Computed values

crystal; space group; case; method; remark; result
SrIn2P2; R-3m; (11-20) surface, 4.1 Å film; HSE06; -; calculated energy gap 1.67 eV
Sc₃CoC₄/cadmium selenide (10-10) Schottky junction; -; -; r²SCAN with HSE06 band edges; this method failed its lab check; "n-type Schottky barrier 0.11 eV; p-type Schottky barrier 1.30 eV"
Sr6SbAs2I3; C2/m; -; r²SCAN+rVV10; -; "convex hull distance ΔE_hull 7 meV per atom; E_coh per atom 3.74 eV atom⁻¹; crystallographic density Dx 4.44 g/cm³; energy of formation including the spin-orbit interaction -1.652 eV atom⁻¹"
B₂GeLa₃Rh₉; P-3m1; neutral La monovacancy (site 2 of 2), 30-atom cell, chemical potentials of the pure elements; PET-OMAD-S (machine-learned potential); -; ΔEf 5.95 eV
Cs₂Cu₂NpSe₄; C2/m; -; HSE06; -; calculated smallest direct band-gap energy Eg,dir 1.49 eV
AgNbTe₂; Cm; -; r²SCAN+rVV10; -; density of states at the Fermi level with spin-orbit coupling 0.23 per eV per atom
B₆Ce₅Fe₂; R-3m; -; r²SCAN; -; "colour parameter L* 77; CIELAB a* 1; b* 0.00; CIELAB chroma C* 1"
Ga₄Sc₅; C2/m; -; r²SCAN; metallic, and in good metals electrons carry most of the heat; "K/μ 1.55; longitudinal wave speed cL 5.67 km s⁻¹; shear-wave speed cs 3.34 km s⁻¹; mean sound speed 3.70 km s⁻¹; Debye temperature θD 403 K; minimum phonon thermal conductivity 0.92 W m⁻¹ K⁻¹"